Calculated properties

Ru2Ir (Pnma) by r²SCAN → lightness (L*) 87, CIE 1976 a* coordinate -2, color parameter b* -3, chroma in the CIE L*a*b* colour space 4
YRuRh2C (P4/mmm) by r²SCAN → lightness (L*) 77, CIE 1976 a* coordinate 1, color parameter b* 2, chroma in the CIE L*a*b* colour space 3
Ba3Pt2Zn4 (C2/m) by r²SCAN → lightness (L*) 77, CIE 1976 a* coordinate 0.00, color parameter b* 10, chroma in the CIE L*a*b* colour space 10
Zr5Ga2C3 (R-3m) by r²SCAN → lightness (L*) 74, CIE 1976 a* coordinate 2, color parameter b* 2, chroma in the CIE L*a*b* colour space 3
SrLaSeS (R3m) by r2SCAN+rVV10 → lightness (L*) 42, CIE 1976 a* coordinate 5, color parameter b* 11, chroma in the CIE L*a*b* colour space 12
LaMgPd4Ga2 (R-3m) by r²SCAN → lightness (L*) 81, CIE 1976 a* coordinate 2, color parameter b* 13, chroma in the CIE L*a*b* colour space 14
Ti2Mn3Ge (P63/mmc) by r²SCAN → lightness (L*) 78, CIE 1976 a* coordinate 2, color parameter b* 1, chroma in the CIE L*a*b* colour space 2
La3Pd4In2 (C2/m) by r²SCAN → lightness (L*) 75, CIE 1976 a* coordinate 5, color parameter b* 9, chroma in the CIE L*a*b* colour space 10
Sr2Pd6Ge (Fm-3m) by r²SCAN → lightness (L*) 76, CIE 1976 a* coordinate 0.00, color parameter b* 9, chroma in the CIE L*a*b* colour space 9
TiNi5Ge (P4/mmm) by r²SCAN → lightness (L*) 85, CIE 1976 a* coordinate -3, color parameter b* 4, chroma in the CIE L*a*b* colour space 5
Sc2PdCu (Fm-3m) by r²SCAN → lightness (L*) 68, CIE 1976 a* coordinate 12, color parameter b* 21, chroma in the CIE L*a*b* colour space 24
CaCu5P2 (Immm) by r²SCAN → lightness (L*) 64, CIE 1976 a* coordinate -5, color parameter b* -9, chroma in the CIE L*a*b* colour space 10